r2SCAN+rVV10 gives the (110) facet of Sr₃BSbN₂ (Pm3̄m, no. 221) a valence band maximum below the vacuum level of 2.57 eV.
DFT (r2SCAN) predicts that TaTeO5 (P1) has an E_nonpolar − E_polar of 74.2 meV/atom.
HSE06 + SOC predicts that electron transport in antifluorite Rb₂O has a Seebeck coefficient at 600 K and a carrier concentration of 1e+18 cm⁻³ of -456 μV K⁻¹, a Seebeck coefficient at 600 K and a carrier concentration of 1e+19 cm⁻³ of -262 μV K⁻¹ and a Seebeck coefficient at 600 K and a carrier concentration of 1e+20 cm⁻³ of -98 μV K⁻¹.
DFT (r2SCAN) predicts that Ca2PtGeP4 (P2/c) has a magnetic moment of 0.00 μ_B/atom.
r2SCAN+rVV10 predicts that NiMnS₄ (C2/m, no. 12) has a mean on-site force constant Φ_ii of Ni of 234 N/m, a mean on-site force constant Φ_ii of Mn of 198 N/m and a mean on-site force constant Φ_ii of S of 139 N/m.
DFT (r2SCAN) predicts that In₄Al₂AsBi₅ (P3m1, no. 156) (on the lattice of In4Al2AsSb5) has a frequency of the lowest Γ-point optical mode (negative values denote imaginary frequencies) of 15.08 cm^-1.
DFT (r2SCAN) gives VNbWC₃ (I4mm, no. 107) (+1.5% uniaxial strain along [100]) a frequency of the lowest Γ-point optical mode (negative values denote imaginary frequencies) of 131.6 cm^-1.
DFT (r2SCAN) gives HfCoAl₃ (Pnma, no. 62) a formation energy per atom of -0.42 eV atom⁻¹.